Within SevenNet-l3i5 (machine-learned potential), SiSn [I-4m2] is found to have a conventional cell volume of 88.17 Å³ and a number of formula units Z of 2.
Within PBEsol, Rb4Ge(P2Se6)2 [Pca2_1] is found to have a unit-cell volume (84 atoms) of 2495 Å³ and a volume per atom of 29.70 Å³.
Within PBE, InN [F-43m] is found to have a unit cell volume (8 atoms) of 129.1 Å³.
Within MACE-MPA-0 (machine-learned potential), the Y-Fe compound Y3Fe2 [P6_3/m] is found to have a unit cell volume of 230.3 Å³, a number of formula units Z of 2 and a volume per atom of 23.03 Å³.
Within optB88-vdW, Pb2H6Zn [P2_1/c] is found to have a volume of the conventional unit cell of 292.7 Å³ and a number of formula units Z of 2.
Within SevenNet-0 (machine-learned potential), Ti4NbN5 (titanium niobium nitride) [R-3m] is found to have a unit-cell volume (hexagonal axes, 30 atoms) of 297.1 Å³ and a volume per atom of 9.904 Å³.
Within r2SCAN, PdIn [Pm-3m] is found to have a volume of the conventional unit cell (Z = 1) of 34.88 Å³ and a volume per atom of 17.44 Å³.
W3ReO12 [I4mm] was studied in PBEsol, where its unit cell volume (Z = 2) equals 439.7 Å³.
Within r2SCAN+rVV10, Rb2La3AsS4 [R-3m] is found to have a volume of the conventional unit cell (hexagonal axes, Z = 3) of 906.6 Å³.
CuAu-ordered Ga2SbAs [P-4m2] was studied in PBE+D3(BJ), where its cell volume equals 103.7 Å³, its number of atoms in the cell equals 4 and its volume per atom equals 25.91 Å³.
Within revPBE, Hf3SiO8 [Cmmm] is found to have a unit-cell volume of 282.9 Å³, a number of atoms in the cell of 24 and a volume per atom of 11.79 Å³.
the Ti-Zn-Pb compound TiZnPb2 [P4/mmm] was studied in TM, where its volume of the unit cell (Z = 1) equals 84.94 Å³ and its volume per atom equals 21.23 Å³.
Within MACE-MPA-0 (machine-learned potential), the Ru-Ni-Pd-Al compound Ru4NiPdAl4 [Amm2] is found to have a unit cell volume (Z = 2) of 270.5 Å³.
Within r2SCAN, HfSbTe [Immm] is found to have a volume of the unit cell (12 atoms) of 305.3 Å³.
the Mn-Fe-Ni compound MnFe2Ni3 [Pmmm] was studied in MEAM (force field), where its conventional cell volume equals 69.40 Å³ and its number of atoms in the cell equals 6.
TiFeH (titanium iron hydride) [Pmma] was studied in r2SCAN (remark: doubtful: the cells may be in different spin or electronic states, so their differences needn't come from the stated change), where its conventional cell volume equals 55.44 Å³ and its number of atoms in the cell equals 6.
Within r2SCAN, Zn5SSe3Te [R3m] is found to have a unit cell volume (hexagonal axes, 30 atoms) of 575.2 Å³ and a volume per atom of 19.17 Å³.
Within MACE-MPA-0 (machine-learned potential), La2Mg5Zn3 [C2] is found to have a volume of the conventional unit cell of 494.0 Å³, a number of atoms in the cell of 20 and a volume per atom of 24.70 Å³.
C20H36NiS8 [P-1] was studied in r2SCAN+rVV10, where its unit cell volume (65 atoms) equals 662.4 Å³.
AuGaTe2 (gold gallium telluride) [I-42d] was studied in PET-OMAD-S+D3(BJ) (machine-learned potential), where its volume of the unit cell equals 458.3 Å³, its number of formula units Z equals 4 and its volume per atom equals 28.64 Å³.
manganese germanium diphosphide chalcopyrite was studied in B3LYP, where its cell volume V (Z = 4) equals 350.1 Å³.
aluminum monoselenide [R-3m] was studied in HSE06+D3(BJ), where its unit-cell volume (hexagonal axes, Z = 6) equals 286.5 Å³.
Li2MgS2 (lithium magnesium sulfide) [P-3m1] was studied in r2SCAN, where its volume of the conventional unit cell (5 atoms) equals 80.35 Å³.
Within r2SCAN, CaMgMo3O8 (calcium magnesium molybdenum oxide) [P6_3mc] is found to have a cell volume (Z = 2) of 308.9 Å³.